{"formula": "K2NiF4-type SrLaCoO4", "sg": "I4mm, no. 107", "xc": "r²SCAN", "total magnetic moment per formula unit [μB]": 2.00}
{"formula": "Cd4BeTe5", "sg": "P3m1, no. 156", "xc": "r²SCAN+rVV10", "total magnetic moment per formula unit [μB]": 0.00}
{"formula": "Fe3Ni", "sg": "R-3m", "xc": "GGA-PBEsol", "total magnetic moment per formula unit [μB]": 8.16}
{"formula": "Li3Pd3InGe5", "sg": "Pbam, no. 55", "xc": "r²SCAN", "total magnetic moment per formula unit [μB]": 0.00}
{"formula": "Ba2LaSbO6", "sg": "C2/m", "xc": "r²SCAN", "total magnetic moment per formula unit [μB]": 0.00}
{"formula": "Co3RuNi4Si4", "sg": "Cm, no. 8", "xc": "HSE", "remark": "another spin order may be lower", "total magnetic moment per formula unit [μB]": 4.70}
{"formula": "Li17IrTa18O36", "sg": "P-3m1, no. 164", "xc": "r²SCAN", "total magnetic moment per formula unit [μB]": 0.00}
{"formula": "KFeHf2O6", "sg": "Amm2", "xc": "LDA", "remark": "another spin order may be lower", "total magnetic moment per formula unit [μB]": 5.0}
{"formula": "Eu2BiSb2", "sg": "Immm", "xc": "BEEF-vdW", "remark": "another spin order may be lower", "total magnetic moment per formula unit [μB]": 13.71}
{"formula": "FeRuI6", "sg": "P-31m", "xc": "r²SCAN+U", "total magnetic moment per formula unit [μB]": 0.00}
{"formula": "V3MoO6", "sg": "R-3, no. 148", "xc": "r²SCAN+U", "total magnetic moment per formula unit [μB]": 6.0}
{"formula": "Pr5CoSb2", "sg": "Pnma, no. 62", "xc": "r²SCAN+rVV10", "remark": "4f moments left out", "total magnetic moment per formula unit [μB]": 0.00}
{"formula": "Ti3Ni4Bi4", "sg": "I-42m, no. 121", "xc": "r²SCAN", "total magnetic moment per formula unit [μB]": 0.00}
{"formula": "K8LiTe", "sg": "P3m1, no. 156", "xc": "r²SCAN", "total magnetic moment per formula unit [μB]": 0.00}
{"formula": "MgCdV2O7", "sg": "Ima2, no. 46", "xc": "r²SCAN", "total magnetic moment per formula unit [μB]": 0.00}
{"formula": "orthorhombic BaSi2", "sg": "Pnma", "xc": "r²SCAN+rVV10", "total magnetic moment per formula unit [μB]": 0.00}
{"formula": "VCo2Ni", "sg": "R-3m, no. 166", "xc": "GGA-PBEsol", "total magnetic moment per formula unit [μB]": 0.62}
{"formula": "ScF3 (scandium fluoride)", "sg": "P6/mmm, no. 191", "xc": "r²SCAN", "total magnetic moment per formula unit [μB]": 0.00}
{"formula": "MgLa2FeS6", "sg": "R-3", "xc": "BEEF-vdW", "remark": "another spin order may be lower", "total magnetic moment per formula unit [μB]": 1.84}
{"formula": "Ti3Cu2ZnGa6", "sg": "I4/mmm, no. 139", "xc": "r²SCAN+rVV10", "remark": "the magnetic order is undecided", "total magnetic moment per formula unit [μB]": 1.38}
{"formula": "Sc4GeTe4", "sg": "C2/m, no. 12", "xc": "r²SCAN0", "total magnetic moment per formula unit [μB]": 0.00}
{"formula": "ScHf2Ti3", "sg": "P-62m", "xc": "r²SCAN", "total magnetic moment per formula unit [μB]": 0.02}
{"formula": "Na3VO4", "sg": "Pmn21", "xc": "r²SCAN+rVV10", "total magnetic moment per formula unit [μB]": 0.00}
{"formula": "NaAlMoO5", "sg": "Cc, no. 9", "xc": "r²SCAN", "total magnetic moment per formula unit [μB]": 0.00}
{"formula": "Hf2CrN3", "sg": "Immm, no. 71", "xc": "AM05", "remark": "another spin order may be lower", "total magnetic moment per formula unit [μB]": 2.3}
{"formula": "Ba4Ti4Ge5O22", "sg": "C2/m, no. 12", "xc": "HSE", "total magnetic moment per formula unit [μB]": 0.00}
{"formula": "La2Co7PtSi2", "sg": "C2/m, no. 12", "xc": "GGA-PBEsol", "remark": "another spin order may be lower", "total magnetic moment per formula unit [μB]": 4.83}
{"formula": "AgPSe", "sg": "Pnma, no. 62", "xc": "r²SCAN", "total magnetic moment per formula unit [μB]": 0.00}
{"formula": "DyPt2Si", "sg": "Pnma", "xc": "r²SCAN", "remark": "4f moments left out", "total magnetic moment per formula unit [μB]": 0.00}
{"formula": "SrIn2CrBr6", "sg": "P-1, no. 2", "xc": "r²SCAN+U+rVV10", "total magnetic moment per formula unit [μB]": 4.0}
{"formula": "Mn2InGaO5", "sg": "P6_3/mmc, no. 194", "xc": "r²SCAN", "total magnetic moment per formula unit [μB]": 0.00}
{"formula": "stannite Cu2HgGeTe4", "sg": "I-42m", "xc": "HSEsol", "total magnetic moment per formula unit [μB]": 0.00}